Computed values

At the r2SCAN+rVV10 level, AlRhCa$_2$ (R3m) shows a relaxation strain of the exfoliated layer of 1.5 %, an interlayer spacing in the crystal of 7.51 Å and a shortest interlayer contact distance d$_{min}$ of 4.24 Å.